Calculated properties

When Sr₃PbNiO₆ in R3̄c is calculated with r²SCAN+U, the magnetic moment is 0.00 μB per formula unit. When MoTlBr₆ in Fm3̄m is calculated with r²SCAN-L (remark: another spin order may be lower), the total spin moment per formula unit is 1.00 μB. We ran r²SCAN on Zr₃Al₂Si in Fddd and found that its net moment per formula unit is 0.00 μB. We ran r²SCAN on Mn2CoPt in P4/mmm and found that its net moment is 9.11 μB/formula unit. When SrAg2GeSe4 in I222 is calculated with r²SCAN+rVV10, the magnetic moment is 0.00 μB/formula unit. We ran vdW-DF-C09 on Mn₂Pt₃Ni₃ in P4mm (remark: another spin order may be lower) and found that its magnetic moment is 9.08 μB per formula unit. We ran r²SCAN on Pa₂Sc₆C₇ in Fm3̄m (remark: the magnetic order is undecided) and found that its total spin moment is 1.90 μB/formula unit. We ran r²SCAN+rVV10 on foordite SnNb₂O₆ and found that its total magnetic moment per formula unit is 0.00 Bohr magnetons. We ran r²SCAN+U on MnSc₂UO₈ in Cmmm and found that its total magnetic moment per formula unit is 0.00 μB. When KVBr₃ in P6₃/m is calculated with r²SCAN, the magnetic moment is 0.00 μB/formula unit. We ran r²SCAN+U+rVV10 on Mg₂Mn₂AsBr₅ in Cmmm and found that its net moment is 0.00 μB/formula unit. When BaLaBi in I4/mmm is calculated with r²SCAN+rVV10, the net moment is 0.83 μB/formula unit.